Simulation summary

* GaPt2CaSi (P4/nmm): DFT (r2SCAN) density of states at the Fermi energy including spin-orbit interaction 0.53 per eV per atom
* AuPt5Mg6 (Cmmm): DFT (r2SCAN) density of states at the Fermi energy including spin-orbit interaction 0.23 per eV per atom
* BaPtGa2 (Cmcm): DFT (r2SCAN) density of states at the Fermi energy including spin-orbit interaction 0.49 per eV per atom
* Au6Pd12Zr (R-3): DFT (r2SCAN) density of states at the Fermi energy including spin-orbit interaction 0.39 per eV per atom
* PdIrLaSi2 (I-4m2): DFT (r2SCAN) density of states at the Fermi energy including spin-orbit interaction 0.71 per eV per atom
* Ir7Ta (Fm-3m): DFT (r2SCAN) density of states at the Fermi energy including spin-orbit interaction 0.75 per eV per atom, atomization energy per atom with SOC 6.86 eV/atom
* Cu2Ta4N (Fd-3m): DFT (r2SCAN) density of states at the Fermi energy including spin-orbit interaction 0.48 per eV per atom, atomization energy per atom with SOC 6.59 eV/atom
* Bi2EuO4At (P4/mmm): DFT (r2SCAN) density of states at the Fermi energy including spin-orbit interaction 0.25 per eV per atom
* Fe2Pt2Cu3 (C2/m): DFT (r2SCAN) density of states at the Fermi energy including spin-orbit interaction 0.46 per eV per atom, atomization energy per atom with SOC 4.59 eV/atom
* Au7PtPd4 (P-3m1): DFT (r2SCAN) density of states at the Fermi energy including spin-orbit interaction 0.49 per eV per atom
* La3Sb2Se (Fddd): r2SCAN+rVV10 density of states at the Fermi energy including spin-orbit interaction 0.34 per eV per atom
* BiPd6Ba2 (C2/m): DFT (r2SCAN) density of states at the Fermi energy including spin-orbit interaction 0.53 per eV per atom
* SrIrAl9 (P63/mmc): DFT (r2SCAN) density of states at the Fermi energy including spin-orbit interaction 0.33 per eV per atom
* Pd6VHf (P6_3/mmc): DFT (r2SCAN) density of states at the Fermi energy including spin-orbit interaction 0.35 per eV per atom
* Pt2NiW (Pmmm): DFT (r2SCAN) density of states at the Fermi energy including spin-orbit interaction 0.67 per eV per atom, atomization energy per atom with SOC 5.82 eV/atom
* AcVGe3 (P63/mmc): DFT (r2SCAN) density of states at the Fermi energy including spin-orbit interaction 0.09 per eV per atom
* Bi3Sr2 (Pnna): r2SCAN+rVV10 density of states at the Fermi energy including spin-orbit interaction 0.30 per eV per atom
* TaPdCu4 (F-43m): DFT (r2SCAN) density of states at the Fermi energy including spin-orbit interaction 0.66 per eV per atom
* PtPd4Mn (Cmmm): DFT (r2SCAN) density of states at the Fermi energy including spin-orbit interaction 0.72 per eV per atom
* Ga2ZnIr (Cmcm): DFT (r2SCAN) density of states at the Fermi energy including spin-orbit interaction 0.33 per eV per atom
* Au14PtPd (Amm2): DFT (r2SCAN) density of states at the Fermi energy including spin-orbit interaction 0.33 per eV per atom
* Ca2IrPdN (P4/mmm): DFT (r2SCAN) density of states at the Fermi energy including spin-orbit interaction 0.33 per eV per atom
* IrMnNi2O8 (Cmmm): r2SCAN+U density of states at the Fermi energy including spin-orbit interaction 0.29 per eV per atom
* silver gallium telluride (R3m): r2SCAN+rVV10 density of states at the Fermi energy including spin-orbit interaction 0.14 per eV per atom
* NbPt5Al (P4/mmm): DFT (r2SCAN) density of states at the Fermi energy including spin-orbit interaction 0.22 per eV per atom, atomization energy per atom with SOC 5.85 eV/atom
* IrCo3U2P4 (P-4m2): DFT (r2SCAN) density of states at the Fermi energy including spin-orbit interaction 0.55 per eV per atom
* CdHg3Se4 (Pmn2_1): r2SCAN+rVV10 density of states at the Fermi energy including spin-orbit interaction 0.00 per eV per atom
* PaTh2Na3Te6 (C2/m): r2SCAN+rVV10 density of states at the Fermi energy including spin-orbit interaction 0.42 per eV per atom
* Pt2Sr3 (R-3): DFT (r2SCAN) density of states at the Fermi energy including spin-orbit interaction 0.42 per eV per atom
* Al16Ir9La2 (Immm): DFT (r2SCAN) density of states at the Fermi energy including spin-orbit interaction 0.30 per eV per atom, atomization energy per atom with SOC 5.47 eV/atom
* IrCrAgO6 (P-31c): DFT (r2SCAN) density of states at the Fermi energy including spin-orbit interaction 0.49 per eV per atom
* HfCoBN (P4/nmm): DFT (r2SCAN) density of states at the Fermi energy including spin-orbit interaction 0.48 per eV per atom, atomization energy per atom with SOC 6.43 eV/atom